{"compound": "monoclinic Mg3Al14O24", "space_group": "#8", "system": "valence-band holes", "method": "r2SCAN+SOC", "remark": "The holes are so heavy that they may hop rather than move in bands, which the calculation assumes", "S at carrier concentration 1e+18 cm⁻³ and T = 900 K [uV/K]": 757, "S at carrier concentration 1e+19 cm⁻³ and T = 900 K [uV/K]": 558, "S at carrier concentration 1e+20 cm⁻³ and T = 900 K [uV/K]": 359, "S at carrier concentration 1e+21 cm⁻³ and T = 900 K [uV/K]": 151}
{"compound": "Cs3CdCl5", "space_group": "I4/mcm", "system": "electrons", "method": "HSE06+SOC", "S at carrier concentration 1e+18 cm⁻³ and T = 900 K [uV/K]": -553, "S at carrier concentration 1e+19 cm⁻³ and T = 900 K [uV/K]": -356, "S at carrier concentration 1e+20 cm⁻³ and T = 900 K [uV/K]": -172, "S at carrier concentration 1e+21 cm⁻³ and T = 900 K [uV/K]": -29}
{"compound": "monoclinic TeO2", "space_group": "#15", "system": "mobile electrons", "method": "HSE06+SOC", "S at carrier concentration 1e+18 cm⁻³ and T = 900 K [uV/K]": -648, "S at carrier concentration 1e+19 cm⁻³ and T = 900 K [uV/K]": -451, "S at carrier concentration 1e+20 cm⁻³ and T = 900 K [uV/K]": -261, "S at carrier concentration 1e+21 cm⁻³ and T = 900 K [uV/K]": -117}
{"compound": "hexagonal MoS2", "space_group": "#187", "system": "valence-band holes", "method": "HSE06+SOC", "S at carrier concentration 1e+18 cm⁻³ and T = 900 K [uV/K]": 645, "S at carrier concentration 1e+19 cm⁻³ and T = 900 K [uV/K]": 447, "S at carrier concentration 1e+20 cm⁻³ and T = 900 K [uV/K]": 257, "S at carrier concentration 1e+21 cm⁻³ and T = 900 K [uV/K]": 118}
{"compound": "Zn4P6ON12", "space_group": "I-43m", "system": "holes", "method": "r2SCAN+SOC", "S at carrier concentration 1e+18 cm⁻³ and T = 900 K [uV/K]": 833, "S at carrier concentration 1e+19 cm⁻³ and T = 900 K [uV/K]": 635, "S at carrier concentration 1e+20 cm⁻³ and T = 900 K [uV/K]": 437, "S at carrier concentration 1e+21 cm⁻³ and T = 900 K [uV/K]": 238}
{"compound": "Ca6GaN5", "space_group": "P63/mcm", "system": "holes", "method": "r2SCAN+SOC", "remark": "The undoped crystal's own electrons and holes change the coefficient by 10 μV/K or more up to 10¹⁹ per cm³ at 900 K, and the second set's often at heavier doping and lower temperature too. Those values, of which some even have their sign reversed, hang on the gap, and on giving electrons and holes the same relaxation time. r2SCAN usually makes a gap too narrow", "S at carrier concentration 1e+19 cm⁻³ and T = 900 K [uV/K]": 591, "S at carrier concentration 1e+20 cm⁻³ and T = 900 K [uV/K]": 456, "S at carrier concentration 1e+21 cm⁻³ and T = 900 K [uV/K]": 261}
{"compound": "monoclinic K2TeCl6", "system": "mobile electrons", "method": "HSE06+SOC", "S at carrier concentration 1e+18 cm⁻³ and T = 900 K [uV/K]": -715, "S at carrier concentration 1e+19 cm⁻³ and T = 900 K [uV/K]": -517, "S at carrier concentration 1e+20 cm⁻³ and T = 900 K [uV/K]": -319, "S at carrier concentration 1e+21 cm⁻³ and T = 900 K [uV/K]": -124}
{"compound": "tetragonal AgCuHgGeSe4", "space_group": "#82", "system": "mobile electrons", "method": "r2SCAN+SOC", "remark": "The undoped crystal's own electrons and holes change the coefficient by 10 μV/K or more up to 10¹⁸ per cm³ at 300 K, up to 10¹⁹ at 600 K and up to 10¹⁹ at 900 K, and the second set's often at heavier doping and lower temperature too. Those values hang on the gap, and on giving electrons and holes the same relaxation time. r2SCAN can close a real gap", "S at carrier concentration 1e+18 cm⁻³ and T = 900 K [uV/K]": -74, "S at carrier concentration 1e+19 cm⁻³ and T = 900 K [uV/K]": -95, "S at carrier concentration 1e+20 cm⁻³ and T = 900 K [uV/K]": -129}
{"compound": "orthorhombic Cu2SnSe2S", "space_group": "#36", "system": "mobile electrons", "method": "HSE06+SOC", "S at carrier concentration 1e+18 cm⁻³ and T = 900 K [uV/K]": -216, "S at carrier concentration 1e+19 cm⁻³ and T = 900 K [uV/K]": -193, "S at carrier concentration 1e+20 cm⁻³ and T = 900 K [uV/K]": -124}
{"compound": "LaPS", "space_group": "Pnma", "system": "electrons", "method": "r2SCAN+SOC", "remark": "The undoped crystal's own electrons and holes change the coefficient by 10 μV/K or more up to 10¹⁸ per cm³ at 600 K and up to 10¹⁹ at 900 K, and the second set's often at heavier doping and lower temperature too. Those values hang on the gap, and on giving electrons and holes the same relaxation time. r2SCAN usually makes a gap too narrow. HSE06 gives these bands a gap of 0.73 eV", "S at carrier concentration 1e+18 cm⁻³ and T = 900 K [uV/K]": -255, "S at carrier concentration 1e+19 cm⁻³ and T = 900 K [uV/K]": -277, "S at carrier concentration 1e+20 cm⁻³ and T = 900 K [uV/K]": -165}
{"compound": "orthorhombic CaLa2O4", "space_group": "#62", "system": "mobile electrons", "method": "HSE06+SOC", "S at carrier concentration 1e+18 cm⁻³ and T = 900 K [uV/K]": -656, "S at carrier concentration 1e+19 cm⁻³ and T = 900 K [uV/K]": -459, "S at carrier concentration 1e+20 cm⁻³ and T = 900 K [uV/K]": -264, "S at carrier concentration 1e+21 cm⁻³ and T = 900 K [uV/K]": -91}
{"compound": "tetragonal La5GaTe8", "space_group": "#82", "system": "valence-band holes", "method": "r2SCAN+SOC", "remark": "The undoped crystal's own electrons and holes change the coefficient by 10 μV/K or more up to 10¹⁸ per cm³ at 900 K, and the second set's often at heavier doping and lower temperature too. Those values hang on the gap, and on giving electrons and holes the same relaxation time. r2SCAN usually makes a gap too narrow. HSE06 gives these bands a gap of 1.38 eV", "S at carrier concentration 1e+18 cm⁻³ and T = 900 K [uV/K]": 646, "S at carrier concentration 1e+19 cm⁻³ and T = 900 K [uV/K]": 487, "S at carrier concentration 1e+20 cm⁻³ and T = 900 K [uV/K]": 290, "S at carrier concentration 1e+21 cm⁻³ and T = 900 K [uV/K]": 98}
{"compound": "rhombohedral ZnC2S2O6F6", "space_group": "#148", "system": "mobile electrons", "method": "HSE06+SOC", "S at carrier concentration 1e+18 cm⁻³ and T = 900 K [uV/K]": -693, "S at carrier concentration 1e+19 cm⁻³ and T = 900 K [uV/K]": -495, "S at carrier concentration 1e+20 cm⁻³ and T = 900 K [uV/K]": -298, "S at carrier concentration 1e+21 cm⁻³ and T = 900 K [uV/K]": -111}
{"compound": "chalcopyrite CuGaSe2", "space_group": "I-42d", "system": "holes", "method": "r2SCAN+SOC", "remark": "The undoped crystal's own electrons and holes change the coefficient by 10 μV/K or more up to 10¹⁸ per cm³ at 600 K and up to 10¹⁹ at 900 K, and the second set's often at heavier doping and lower temperature too. Those values, of which some even have their sign reversed, hang on the gap, and on giving electrons and holes the same relaxation time. r2SCAN usually makes a gap too narrow. HSE06 gives these bands a gap of 1.30 eV", "S at carrier concentration 1e+18 cm⁻³ and T = 900 K [uV/K]": -88, "S at carrier concentration 1e+19 cm⁻³ and T = 900 K [uV/K]": 461, "S at carrier concentration 1e+20 cm⁻³ and T = 900 K [uV/K]": 326, "S at carrier concentration 1e+21 cm⁻³ and T = 900 K [uV/K]": 160}
{"compound": "trigonal BaSrAg2As2", "space_group": "#164", "system": "valence-band holes", "method": "HSE06+SOC", "S at carrier concentration 1e+18 cm⁻³ and T = 900 K [uV/K]": 253, "S at carrier concentration 1e+19 cm⁻³ and T = 900 K [uV/K]": 294, "S at carrier concentration 1e+20 cm⁻³ and T = 900 K [uV/K]": 145}
{"compound": "alpha-SrSiO3", "system": "mobile electrons", "method": "r2SCAN+SOC", "S at carrier concentration 1e+18 cm⁻³ and T = 900 K [uV/K]": -541, "S at carrier concentration 1e+19 cm⁻³ and T = 900 K [uV/K]": -344, "S at carrier concentration 1e+20 cm⁻³ and T = 900 K [uV/K]": -161}
{"compound": "Cs2Li3I5", "space_group": "C2/m", "system": "holes", "method": "r2SCAN+SOC", "S at carrier concentration 1e+18 cm⁻³ and T = 900 K [uV/K]": 693, "S at carrier concentration 1e+19 cm⁻³ and T = 900 K [uV/K]": 495, "S at carrier concentration 1e+20 cm⁻³ and T = 900 K [uV/K]": 300, "S at carrier concentration 1e+21 cm⁻³ and T = 900 K [uV/K]": 128}
{"compound": "monoclinic TiSi2O6", "space_group": "#15", "system": "valence-band holes", "method": "r2SCAN+SOC", "S at carrier concentration 1e+18 cm⁻³ and T = 900 K [uV/K]": 798, "S at carrier concentration 1e+19 cm⁻³ and T = 900 K [uV/K]": 600, "S at carrier concentration 1e+20 cm⁻³ and T = 900 K [uV/K]": 402, "S at carrier concentration 1e+21 cm⁻³ and T = 900 K [uV/K]": 208}
{"compound": "hexagonal Cd(OH)Cl", "space_group": "#186", "system": "mobile electrons", "method": "HSE06+SOC", "S at carrier concentration 1e+18 cm⁻³ and T = 900 K [uV/K]": -494, "S at carrier concentration 1e+19 cm⁻³ and T = 900 K [uV/K]": -298, "S at carrier concentration 1e+20 cm⁻³ and T = 900 K [uV/K]": -125}
{"compound": "normal spinel Mg2TiO4", "space_group": "#227", "system": "valence-band holes", "method": "r2SCAN+SOC", "S at carrier concentration 1e+18 cm⁻³ and T = 900 K [uV/K]": 928, "S at carrier concentration 1e+19 cm⁻³ and T = 900 K [uV/K]": 730, "S at carrier concentration 1e+20 cm⁻³ and T = 900 K [uV/K]": 532, "S at carrier concentration 1e+21 cm⁻³ and T = 900 K [uV/K]": 334}
{"compound": "rhombohedral CdAlSbSe", "space_group": "#160", "system": "valence-band holes", "method": "HSE06+SOC", "S at carrier concentration 1e+18 cm⁻³ and T = 900 K [uV/K]": 547, "S at carrier concentration 1e+19 cm⁻³ and T = 900 K [uV/K]": 354, "S at carrier concentration 1e+20 cm⁻³ and T = 900 K [uV/K]": 182, "S at carrier concentration 1e+21 cm⁻³ and T = 900 K [uV/K]": 76}
{"compound": "triclinic KAlH4P4O14", "space_group": "#2", "system": "valence-band holes", "method": "r2SCAN+SOC", "S at carrier concentration 1e+18 cm⁻³ and T = 900 K [uV/K]": 811, "S at carrier concentration 1e+19 cm⁻³ and T = 900 K [uV/K]": 613, "S at carrier concentration 1e+20 cm⁻³ and T = 900 K [uV/K]": 414, "S at carrier concentration 1e+21 cm⁻³ and T = 900 K [uV/K]": 214}
{"compound": "tetragonal ordered Mg0.25Hg0.75Te", "space_group": "#121", "system": "valence-band holes", "method": "r2SCAN+SOC", "remark": "The undoped crystal's own electrons and holes change the coefficient by 10 μV/K or more up to 10¹⁸ per cm³ at 300 K, up to 10¹⁹ at 600 K and up to 10¹⁹ at 900 K, and the second set's often at heavier doping and lower temperature too. Those values, of which some even have their sign reversed, hang on the gap, and on giving electrons and holes the same relaxation time. r2SCAN usually makes a gap too narrow. HSE06 gives these bands a gap of 0.54 eV", "S at carrier concentration 1e+18 cm⁻³ and T = 900 K [uV/K]": -86, "S at carrier concentration 1e+19 cm⁻³ and T = 900 K [uV/K]": 140, "S at carrier concentration 1e+20 cm⁻³ and T = 900 K [uV/K]": 224, "S at carrier concentration 1e+21 cm⁻³ and T = 900 K [uV/K]": 90}
{"compound": "hexagonal La2Si3O9", "space_group": "#176", "system": "mobile electrons", "method": "r2SCAN+SOC", "S at carrier concentration 1e+18 cm⁻³ and T = 900 K [uV/K]": -763, "S at carrier concentration 1e+19 cm⁻³ and T = 900 K [uV/K]": -564, "S at carrier concentration 1e+20 cm⁻³ and T = 900 K [uV/K]": -366, "S at carrier concentration 1e+21 cm⁻³ and T = 900 K [uV/K]": -165}